GGA-PBEsol gives NaScZn<sub>4</sub>As<sub>4</sub> (space group P2/m) a cell volume V of 190.8 Å³ and a number of formula units Z of 1. r²SCAN predicts that SnGeSi<sub>2</sub>O<sub>8</sub> (space group P3) has a volume of the unit cell of 213.6 Å³ and a number of formula units Z of 1. GGA-PBEsol predicts that Sr<sub>2</sub>SnAs<sub>2</sub> (space group Immm) has a unit cell volume (Z = 2) of 268.7 Å³. HSE gives CuZr<sub>2</sub>Sb<sub>3</sub> (space group P-4m2) a unit-cell volume of 131.6 Å³, a number of atoms in the cell of 6 and a volume per atom of 21.93 Å³. GGA-PBEsol gives ordered Mg<sub>0.2</sub>Zn<sub>0.8</sub>Se (space group I-4) a volume of the conventional unit cell of 461.7 Å³ and a number of atoms in the cell of 20. PET-OMAD-S (machine-learned potential) gives epsilon-Fe a cell volume (2 atoms) of 19.63 Å³. PET-OMat-S (machine-learned potential) gives SrMnPb<sub>2</sub> (space group I4/mmm) (remark: not the ground state) a unit cell volume of 494.6 Å³, a number of formula units Z of 4 and a volume per atom of 30.91 Å³. GGA-PBEsol gives Au3Cu2 (space group P-3m1) a cell volume (5 atoms) of 80.04 Å³. AM05 gives Ta<sub>2</sub>WRu (space group Fm-3m) a conventional cell volume (Z = 4) of 253.6 Å³. r²SCAN gives ordered AuAlSe<sub>1.5</sub>Te<sub>0.5</sub> (space group C2) a cell volume V (16 atoms) of 411.5 Å³ and a volume per atom of 25.72 Å³. r²SCAN predicts that Co<sub>3</sub>RuRh<sub>2</sub> (space group R32) has a unit cell volume (hexagonal axes, Z = 3) of 227.2 Å³ and a volume per atom of 12.62 Å³. OFR2 predicts that RbMoTeO6 (space group P312) has a volume of the unit cell of 149.9 Å³ and a number of atoms in the cell of 9.